Computed values

Na3NbO4 in C2/m
functional: r²SCAN
vib. entropy (50 K): 8.8 J/(mol K)
vib. entropy (100 K): 37.6 J/(mol K)
vib. entropy (200 K): 106.4 J/(mol K)
vib. entropy (298 K): 164.8 J/(mol K)
vib. entropy (600 K): 288.0 J/(mol K)
vib. entropy (1000 K): 386.4 J/(mol K)

SnTiZr in Pnma, no. 62
functional: r²SCAN
ΔE<sub>hull</sub>: 20 meV atom⁻¹
E<sub>coh</sub>: 5.06 eV atom⁻¹
Fermi-level density of states: 0.54 per eV per atom
bare electronic specific heat coefficient γ: 3.84 mJ/(mol K²)
mass density: 6.77 g/cm³
ΔE<sub>f</sub> with SOC: -0.513 eV atom⁻¹

YPd2Sn in P63/mmc
functional: PBEsol+DMFT
γ: 4.564 mJ/(mol K²)

amorphous Fe67B16Si12Ta5
functional: r²SCAN
remark: a learned potential made the glass
vibrational entropy S<sub>vib</sub> at room temperature: 3.04 k_B per atom
phonon zero-point energy: 48.5 meV atom⁻¹

GaPdHf in P6<sub>3</sub>/mmc, no. 194
functional: r²SCAN
ΔE<sub>hull</sub>: 54 meV atom⁻¹
E<sub>coh</sub>: 5.13 eV atom⁻¹
Fermi-level density of states: 0.41 per eV per atom
bare electronic specific heat coefficient γ: 2.91 mJ/(mol K²)
mass density: 11.69 g/cm³
ΔE<sub>f</sub> with SOC: -0.697 eV atom⁻¹

TiZrHfTe<sub>6</sub> in R3, no. 146
functional: PBEsol+DMFT
γ: 7.731 mJ/(mol K²)

PdTi<sub>4</sub> in I4/mmm, no. 139
functional: PBEsol+DMFT
γ: 21.215 mJ/(mol K²)

Ni<sub>2</sub>Ti<sub>4</sub>P<sub>3</sub> in Amm2, no. 38
functional: PBEsol+DMFT
γ: 15.327 mJ/(mol K²)

La6Ce3N10 in C2/m
functional: r²SCAN, harmonic, at constant volume
isochoric heat capacity at 298 K from r2SCAN harmonic lattice dynamics: 422 J/(mol K)

TiBrI<sub>2</sub> in Ama2, no. 40
functional: PBEsol+DMFT
γ: 53.08 mJ/(mol K²)

GaTaPt<sub>2</sub> in P6<sub>3</sub>/mmc, no. 194
functional: r²SCAN
ΔE<sub>hull</sub>: 89 meV atom⁻¹
E<sub>coh</sub>: 6.19 eV atom⁻¹
Fermi-level density of states: 0.62 per eV per atom
bare electronic specific heat coefficient γ: 5.80 mJ/(mol K²)
mass density: 16.32 g/cm³
ΔE<sub>f</sub> with SOC: -0.648 eV atom⁻¹

CuNiSrGe<sub>2</sub> in I-4m2, no. 119
functional: r²SCAN
ΔE<sub>hull</sub>: 24 meV atom⁻¹
E<sub>coh</sub>: 4.06 eV atom⁻¹
Fermi-level density of states: 0.53 per eV per atom
bare electronic specific heat coefficient γ: 6.25 mJ/(mol K²)
mass density: 6.54 g/cm³

HfMn3P2 in C2/m
functional: r²SCAN
ΔE<sub>hull</sub>: 85 meV atom⁻¹
E<sub>coh</sub>: 4.53 eV atom⁻¹
Fermi-level density of states: 0.43 per eV per atom
bare electronic specific heat coefficient γ: 6.12 mJ/(mol K²)
mass density: 8.40 g/cm³
ΔE<sub>f</sub> with SOC: -0.723 eV atom⁻¹

HgSnBi2 in I-42d
functional: r²SCAN+rVV10
ΔE<sub>hull</sub>: 145 meV atom⁻¹
E<sub>coh</sub>: 2.18 eV atom⁻¹
Fermi-level density of states: 0.14 per eV per atom
bare electronic specific heat coefficient γ: 1.32 mJ/(mol K²)
mass density: 8.11 g/cm³
ΔE<sub>f</sub> with SOC: 0.125 eV atom⁻¹

Co<sub>2</sub>CaSi<sub>2</sub>, slab model of the (100) surface, approximately 10 Å thick
functional: PBEsol+DMFT
γ: 11.650 mJ/(mol K²)

NiRu<sub>2</sub>W in P4/mmm, no. 123, under uniaxial strain of +2% in the [001] direction
functional: PBEsol+DMFT
γ: 6.896 mJ/(mol K²)

Mn<sub>6</sub>V<sub>3</sub>Nb in P4/mmm, no. 123, double counting: fixed, bands: r2scan, kelvin: 600
functional: r²SCAN+DMFT at 600 K with a fixed double counting
smaller of the magnetic-ion shares of the valence and conduction band edge states in DMFT, taken as 0 when no gap exists or a wide band sets it: 0.00 %
electronic heat capacity coefficient by DMFT: 37 mJ/(mol K²)

Sn4SbTe3 in I4/mmm
functional: r²SCAN+rVV10
ΔE<sub>hull</sub>: 22 meV atom⁻¹
E<sub>coh</sub>: 3.22 eV atom⁻¹
Fermi-level density of states: 0.41 per eV per atom
bare electronic specific heat coefficient γ: 7.68 mJ/(mol K²)
mass density: 6.64 g/cm³
ΔE<sub>f</sub> with SOC: -0.185 eV atom⁻¹

Pt<sub>2</sub>Te in P6<sub>3</sub>/mmc, no. 194
functional: r²SCAN
ΔE<sub>hull</sub>: 65 meV atom⁻¹
E<sub>coh</sub>: 4.73 eV atom⁻¹
Fermi-level density of states: 0.50 per eV per atom
bare electronic specific heat coefficient γ: 3.51 mJ/(mol K²)
mass density: 14.65 g/cm³
ΔE<sub>f</sub> with SOC: -0.140 eV atom⁻¹

AlCa<sub>3</sub>Sb<sub>3</sub> in Pnma, no. 62
functional: r²SCAN+rVV10
vib. entropy (50 K): 32.9 J/(mol K)
vib. entropy (100 K): 96.6 J/(mol K)
vib. entropy (200 K): 194.6 J/(mol K)
vib. entropy (298 K): 259.7 J/(mol K)
vib. entropy (600 K): 378.7 J/(mol K)
vib. entropy (1000 K): 466.9 J/(mol K)

FeCu<sub>2</sub>SiSe<sub>4</sub> in I-42m, no. 121
functional: r²SCAN
vib. entropy (50 K): 35.2 J/(mol K)
vib. entropy (100 K): 100.0 J/(mol K)
vib. entropy (200 K): 204.0 J/(mol K)
vib. entropy (298 K): 275.2 J/(mol K)
vib. entropy (600 K): 408.8 J/(mol K)
vib. entropy (1000 K): 509.6 J/(mol K)

IrRh<sub>3</sub> in P6<sub>3</sub>/mmc, no. 194, at the lattice parameters of Rh<sub>3</sub>Co
functional: PBEsol+DMFT
γ: 14.296 mJ/(mol K²)

Nb<sub>2</sub>Ti<sub>3</sub>C<sub>4</sub> in C2/m, no. 12
functional: r²SCAN+DMFT at 600 K with a fixed double counting
smaller of the magnetic-ion shares of the valence and conduction band edge states in DMFT, taken as 0 when no gap exists or a wide band sets it: 0.00 %
electronic heat capacity coefficient by DMFT: 6.75 mJ/(mol K²)

TaMoC in P4/nmm
functional: r²SCAN
ΔE<sub>hull</sub>: 3 meV atom⁻¹
E<sub>coh</sub>: 7.53 eV atom⁻¹
Fermi-level density of states: 0.56 per eV per atom
bare electronic specific heat coefficient γ: 3.96 mJ/(mol K²)
mass density: 12.44 g/cm³
ΔE<sub>f</sub> with SOC: -0.460 eV atom⁻¹

Ni2InTe in Pbcm, (100) surface, 7.9 Å film
functional: PBEsol+DMFT
γ: 9.692 mJ/(mol K²)

Ir<sub>3</sub>Ge<sub>7</sub> in Im-3m, no. 229
functional: r²SCAN, harmonic, at constant volume
isochoric heat capacity at 298 K from r2SCAN harmonic lattice dynamics: 235 J/(mol K)

Sr<sub>2</sub>CuO<sub>3</sub> (distrontium cuprate) in Immm, no. 71, element: Sr
functional: harmonic phonons (r²SCAN+U, with PBEsol+U's Born charges)
r2SCAN+U top-to-bottom frequency ratio of the first phonon gap (1 if gapless): 1
vibrational zero-point energy at the r2SCAN+U level: 49.1 meV atom⁻¹
lattice vibrational entropy at 298 K from r²SCAN+U harmonic phonons: 145.2 J/(mol K)
harmonic isochoric heat capacity at 298 K from r2SCAN with a Hubbard U correction: 128.4 J/(mol K)
Sr-projected mean phonon frequency from r2SCAN+U: 151 cm⁻¹
average force constant of strontium (r²SCAN+U): 131 N/m

CdMgSe<sub>2</sub> in R3m, no. 160
functional: r²SCAN+rVV10
isochoric molar heat capacity at 50 K: 36.0 J/(mol K)
isochoric molar heat capacity at 100 K: 65.2 J/(mol K)
isochoric molar heat capacity at 200 K: 87.6 J/(mol K)
isochoric molar heat capacity at 298 K: 94.0 J/(mol K)
isochoric molar heat capacity at 600 K: 98.4 J/(mol K)
isochoric molar heat capacity at 1000 K: 99.2 J/(mol K)

GaZn<sub>3</sub>Ag<sub>2</sub> in P-1, no. 2
functional: r²SCAN
ΔE<sub>hull</sub>: 43 meV atom⁻¹
E<sub>coh</sub>: 2.16 eV atom⁻¹
Fermi-level density of states: 0.21 per eV per atom
bare electronic specific heat coefficient γ: 2.94 mJ/(mol K²)
mass density: 8.60 g/cm³

CoPt5 in C2/m, at 16 GPa
functional: PBEsol+DMFT
γ: 66.96 mJ/(mol K²)

SrGa2Si2O8 in C2/c
functional: r²SCAN
vib. entropy (50 K): 23 J/(mol K)
vib. entropy (100 K): 72 J/(mol K)
vib. entropy (200 K): 168 J/(mol K)
vib. entropy (298 K): 247 J/(mol K)
vib. entropy (600 K): 426 J/(mol K)
vib. entropy (1000 K): 578 J/(mol K)

amorphous Zr62Cu38
functional: r²SCAN
remark: a learned potential made the glass
DOS(E<sub>F</sub>): 0.90 per eV per atom
unrenormalized Sommerfeld coefficient γ: 2.5 ×10⁻⁴ k_B/K per atom